Computed values

La2O6S [I-42m] | r²SCAN | mean Bader atomic volume of lanthanum 19.5 Å³ | mean Bader atomic volume of sulfur 3.4 Å³ | mean Bader atomic volume of oxygen 15.2 Å³